| compound | symmetry | system | theory | remark | result |
|---|---|---|---|---|---|
| Ni2NbSn | #194 | - | r²SCAN | - | asymmetry parameter η of the Sn EFG tensor 0.00 |
| NaHSeO4 (sodium hydrogen selenate) | #14 | - | r²SCAN | - | per-axis rms displacement of Na atoms from equilibrium at 298 K 0.135 Å; per-axis rms displacement of H atoms from equilibrium at 298 K 0.177 Å; per-axis rms displacement of Se atoms from equilibrium at 298 K 0.110 Å; per-axis rms displacement of O atoms from equilibrium at 298 K 0.141 Å |
| C14H10O2 | #2 | - | r2SCAN+rVV10 | - | average partial charge on carbon by Bader partitioning 0.12 e; average partial charge on hydrogen by Bader partitioning 0.07 e; average partial charge on oxygen by Bader partitioning -1.20 e |
| Cs2Cu2PuO6 | #166 | - | HSE | - | computed energy band gap 1.58 eV |
| Sr3Pd7Sb2 | #10 | - | r²SCAN | - | unscreened Drude plasma frequency ħω_p 3.23 eV; minimum Drude plasma frequency over polarization directions 2.54 eV; ħω of the lowest plasmon 10.10 eV; solar energy absorption of an opaque layer 46 %; T_vis of a 10 nm film 33 %; spectral width of the hyperbolic regime 0.00 eV |
| ordered SrSe0.5S0.5 | #129 | - | r2SCAN+rVV10 | - | effective mass of electrons 0.41 m0 |
| MgInAlF6 | #149 | - | r²SCAN | - | max. polar LO freq. 683 cm^-1 |
| CuAu-type In0.5Ga0.5As | - | holes | HSE06 with spin–orbit coupling | - | Seebeck coefficient at 300 K and a carrier concentration of 1e+18 cm⁻³ 369 uV/K; Seebeck coefficient at 300 K and a carrier concentration of 1e+19 cm⁻³ 213 uV/K; Seebeck coefficient at 300 K and a carrier concentration of 1e+20 cm⁻³ 97 uV/K; Seebeck coefficient at 300 K and a carrier concentration of 1e+21 cm⁻³ 35 uV/K |
| Ca2PN3 | #64 | - | HSE | - | computed direct band gap 3.94 eV |
| Tl3AsS4 | Pnma | - | r2SCAN+rVV10 | - | b-axis hole effective mass 0.51 m0; hole effective mass along the a axis 0.88 m0; c-axis hole effective mass 3.5 m0 |
| YC (yttrium monocarbide) | #12 | (40-1) slab | r2SCAN+rVV10 | - | γ_surf 1.51 J/m2 |
| Zn2Sn2SbP3 | #5 | holes | r2SCAN with spin–orbit coupling | The undoped crystal's own electrons and holes change the coefficient by 10 μV/K or more up to 10¹⁸ per cm³ at 900 K, and the second set's often at heavier doping and lower temperature too. Those values hang on the gap, and on giving electrons and holes the same relaxation time. r2SCAN usually makes a gap too narrow. HSE06 gives these bands a gap of 1.00 eV | Seebeck coefficient at 300 K and a carrier concentration of 1e+18 cm⁻³ 374 uV/K; Seebeck coefficient at 300 K and a carrier concentration of 1e+19 cm⁻³ 199 uV/K; Seebeck coefficient at 300 K and a carrier concentration of 1e+20 cm⁻³ 97 uV/K; Seebeck coefficient at 300 K and a carrier concentration of 1e+21 cm⁻³ 42 uV/K |
| Sr2TiTaO6 | #225 | - | r²SCAN | - | mean atomic volume 12.6 Å3/atom |
| ZrFe3 | #166 | - | r²SCAN | - | volumetric mass density 7.53 g cm⁻³; ΔE vs. competing phases 21 meV atom⁻¹; cohesive energy per atom 5.06 eV atom⁻¹; electronic DOS g(E_F) 0.41 per eV per atom |
| SrLaMnTaO6 | #7 | - | r2SCAN+U | - | mean atomic volume 13.3 Å3/atom |
| La2PtZn | #11 | - | r²SCAN | - | electron occupation of the 5d subshell per lanthanum atom 2.3; band center ε_5d − E_F of occupied La states -1.95 eV; electron occupation of the 4f subshell per lanthanum atom 0.2; band center ε_4f − E_F of occupied La states -1.84 eV; electron occupation of the 5d subshell per platinum atom 8.9; band center ε_5d − E_F of occupied Pt states -3.43 eV |